DFT results

intermetallic SrPd2GaAl (P4/nmm) by DFT-r2SCAN → number of 4d electrons per palladium atom in filled states 9.4, palladium 4d band centre (filled states only, Fermi level at zero) -3.52 eV, number of 4s electrons per gallium atom in filled states 1.4, gallium 4s band centre (filled states only, Fermi level at zero) -6.56 eV, number of 4p electrons per gallium atom in filled states 2.3, gallium 4p band centre (filled states only, Fermi level at zero) -2.68 eV
sodium nickel hydride (NaNiH3) (Pm-3m) by r2SCAN+U and HSE06 → ε(0) 9.2
CaCu3Pt4O12 (Im-3), (321) surface by DFT-r2SCAN (remark: perhaps lowered by a distortion) → surface energy γ 1.54 J m-2
In3BP4 (Amm2) by SCAN → computed band gap 0.33 eV
C7H10FN3O3S (P-1) by r2SCAN+rVV10 → number of 2p electrons per carbon atom in filled states 2.7, mean energy of the filled carbon 2p states measured from the valence band edge -4.84 eV, number of 1s electrons per hydrogen atom in filled states 0.6, mean energy of the filled hydrogen 1s states measured from the valence band edge -6.87 eV, number of 2p electrons per oxygen atom in filled states 4.9, mean energy of the filled oxygen 2p states measured from the valence band edge -3.28 eV
Zn0.867Sn0.133O (P63mc), random alloy by DFT-r2SCAN (remark: The cell didn't keep the structure that is given, since its atoms moved up to 1.2 Å from their sites, so its values are those of a distorted form) → formation energy per atom -1.52 eV atom⁻¹
intermetallic YFe6Al6 (Immm) by DFT-r2SCAN → ρλ along the worst axis 30.6 ×10⁻¹⁶ Ω m², current spin polarization 51 %
PbCu2(AsO4)(OH)3·2H2O (P21/c) by r2SCAN+rVV10 → magnitude of the spin contribution to the copper magnetic moment in the presence of SOC 0.69 μB
CdGeN2 (Pna21), temperature: 300 by Boltzmann equation in PET-MAD, on a structure that the potential relaxed and DFT didn't → wave-like tunneling fraction of κ_L at 300 K from the Boltzmann transport equation with a machine learning potential 0.57 %, proportion of heat-carrying phonon scattering due to 4-phonon interactions at 300 K (Peierls-Boltzmann equation, machine-learning force field) 6.3 %, phonon mean free path at 50% cumulative lattice thermal conductivity at 300 K (BTE, machine-learning potential) 432.2 nm, κ_ph(300 K) along a from Boltzmann transport with a machine-learned force field 23.84 W m⁻¹ K⁻¹, MLIP-BTE κ_l ∥ b at 300 K 26.66 W m⁻¹ K⁻¹, lattice thermal conductivity along the c axis at 300 K (BTE, MLIP) 24.90 W m⁻¹ K⁻¹
CrFeSi2 (Fm-3m) by PET-OMat-S (machine-learned potential) → formation energy per atom -0.23 eV atom⁻¹
calcium ruthenium rhodium boride (CaRuRhB2) (I-4m2) by DFT-r2SCAN → absorption cross section per particle volume (C_abs/V) for a small sphere immersed in water, 400 to 700 nm 13 μm²/μm³, absorption cross section per particle volume (C_abs/V) for a small sphere immersed in water, 700 to 1350 nm 7.2 μm²/μm³
potassium thallium cobalt fluoride (KTl2Co2F7) (C2) by r2SCAN+U → energy offset ΔE to the next same-spin valence band 0.00 eV
Ti2SbN (P63/mmc) by DFT-r2SCAN → Drude plasma energy ħΩ_p 4.69 eV, root-mean-square Fermi velocity 5.20 ×10⁵ m/s, interconnect figure of merit ρλ 12.4 ×10⁻¹⁶ Ω m², minimum unscreened plasma frequency 4.61 eV, highest plasma frequency ω_p in any direction 4.73 eV, ρλ along the most favorable axis 11.9 ×10⁻¹⁶ Ω m²
copper indium gallium sulfide (Cu2InGaS4) (I-42m) by DFT (LDA) (remark: doubtful: it includes the strain energy of another functional's geometry) → formation energy per atom -0.62 eV atom⁻¹
intermetallic Ga2Mg3Bi3 (Fmmm) by DFT-r2SCAN → mean nearest-neighbour (NN) distance of magnesium for a coordination number of 12 3.287 Å
magnesium zinc oxide (MgZnO2) (Pna21), (110) slab, outermost layer ZnO, subsurface MgO, from the bulk band edges by DFT-r2SCAN → surface electron affinity 3.36 eV
BiIrF8 (P21/m) by r2SCAN+rVV10 → computed band gap 0.55 eV
Sr2AgPb2FeO6 (Pnc2) by r2SCAN+U → formation energy per atom -1.91 eV atom⁻¹
CeTh3O8 (Pm-3m) by DFT-r2SCAN → m_e* (DOS) 20 m_e, effective density of states in the conduction band at 300 K 2.2e+21 per cm³, gap to the next-higher conduction band 0.00 eV, m_h 1.4 m_e, hole density-of-states effective mass 5.6 m_e, effective density of states at the valence band edge at 300 K 3.3e+20 per cm³
palladium aluminum germanide (Pd5Al2Ge) (Pbam) by DFT-r2SCAN → minimum Pd–Ge interatomic distance 2.46 Å, minimum Pd–Al interatomic distance 2.53 Å
RbSmO2 (R-3m), Rb on Sm's site, in the growth that favours it most by r2SCAN with HSE06 band edges (remark: further charges may be stable) → formation energy (E_F = E_g/2) 0.12 eV
barium calcium tungsten nitride (BaCa2WN4) (Pbca) by DFT-r2SCAN → energy above the convex hull 0.0 meV/atom, cohesion energy 5.41 eV atom⁻¹, crystallographic density D_x 5.44 g/cc, formation energy with SOC -1.243 eV atom⁻¹
intermetallic Ca6Zn5Al (Cmmm) by DFT-r2SCAN → formation energy per atom -0.23 eV atom⁻¹
intermetallic Co2PdPt (Cmmm) by DFT-r2SCAN → real dielectric function ε_1(633 nm) -11, imaginary permittivity ε″ at 633 nm 27